r2SCAN with independent particles and HSE06's gap, at 589 nm predicts that ZrVO4 in P2/c has a birefringence at 589 nm (if below the direct band gap) of 0.130 and a sub-direct-gap refractive index n(589 nm) of 2.33.